Crystal; Symmetry; System; Functional; Remark; Result
AgIn3; Pm-3m; -; r2SCAN; -; "volume-normalized absorption cross section of a small nanosphere in water (400–700 nm) 8.3 μm²/μm³; volume-normalized absorption cross section of a small nanosphere in water (700–1350 nm) 2.3 μm²/μm³"
Mg3ZnO4; P4/mmm; O interstitial, in the growth that favours it most; r2SCAN with HSE06 band edges; further charges may be stable; "formation energy (charge 0, Fermi level at VBM) 3.54 eV; formation energy (charge -1, Fermi level at VBM) 7.30 eV; formation energy (charge -2, Fermi level at VBM) 10.86 eV"
Pnma GeSe(001) on P-3m1 CaMg2As2(0001); -; -; r2SCAN+rVV10 with HSE06 band edges; -; "valence-band edge of GeSe above that of CaMg2As2 0.02 eV; conduction-band edge of GeSe above that of CaMg2As2 -0.49 eV"
Rb3BS3; P21/c; -; r2SCAN+rVV10; -; me* 3.70 m₀
LaMgNi8B2; P6/mmm; -; r2SCAN; -; "bare Drude plasma energy 2.87 eV; smallest principal Drude plasma energy ħω_p 2.11 eV; lowest plasmon frequency 12.21 eV; plasmonic quality factor −ε1/ε2 at 633 nm 0.27; solar absorptance αs (opaque) 38 %; visible transmittance T_vis at a film thickness of 10 nm 24 %"
Li5TaO5; C2/m; -; PBEsol; without LO-TO splitting; highest optical phonon frequency at Γ 739 1/cm
C17H16Br2N2; P21; -; r2SCAN+rVV10 shifted to the HSE06 gap; -; "refractive index along the b axis at 589 nm 1.79; refractive index n for 589 nm light polarised at 24° to the c axis 1.79; index of refraction at 17° to the a-axis for a wavelength of 589 nm 1.96"
ZrAl2Si(111) surface; Pmma; -; r2SCAN; -; work function φ 3.95 eV
RbInH2; Cmcm; -; r2SCAN shifted to the HSE06 gap; -; "static refractive index n(0) 2.32; ε_inf 5.37; real refractive index (589 nm) 2.54; long-wavelength birefringence 0.958; 589 nm birefringence 1.491; photon energy at which the direct absorption coefficient reaches 1 μm⁻¹ 1.52 eV"
MgCoSn4; I4/mcm; -; r2SCAN; -; "distance between the nearest cobalt and tin atoms 2.81 angstrom; distance between the nearest magnesium and cobalt atoms 2.93 angstrom"
CsNiPaS3; P21/m; -; HSE06; -; "max. abs. magnetic moment per Ni atom (within atomic spheres) 0.90 μB; max. abs. magnetic moment per Pa atom (within atomic spheres) 0.78 μB"
KAgMgCl6; C2; -; r2SCAN+rVV10; -; "K 3p orbital occupancy per atom 6.0; centre of gravity of the occupied K 3p states with respect to the top of the valence band -11.49 eV; Ag 4d orbital occupancy per atom 9.3; centre of gravity of the occupied Ag 4d states with respect to the top of the valence band -4.06 eV; Cl 3p orbital occupancy per atom 5.6; centre of gravity of the occupied Cl 3p states with respect to the top of the valence band -1.73 eV"
Ba2PH; P21/c; -; r2SCAN+rVV10; -; "Ba 5p orbital occupancy per atom 6.0; centre of gravity of the occupied Ba 5p states with respect to the top of the valence band -13.03 eV; P 3p orbital occupancy per atom 5.0; centre of gravity of the occupied P 3p states with respect to the top of the valence band -0.75 eV; H 1s orbital occupancy per atom 1.6; centre of gravity of the occupied H 1s states with respect to the top of the valence band -2.72 eV"
A-type Pr2O3; -; -; r2SCAN; -; "average Bader charge of Pr 2.15 e; average Bader charge of O -1.44 e"
FrKAu2; Amm2; -; r2SCAN shifted to the HSE06 gap; -; "computed onset–gap separation (E_onset − E_gap) 0.23 eV; photon energy at which the direct absorption coefficient reaches 10 μm⁻¹ 0.95 eV; direct contribution to the absorption coefficient at 589 nm 29 per μm; ideal solar conversion efficiency of a 0.5 micron thick PV cell without phonon-assisted absorption 0.1 %"
MnV4S8; F-43m; -; r2SCAN; -; "VBM offset between the two spin channels 0.95 eV; width of the fully spin-polarized energy window above the CBM 0.10 eV"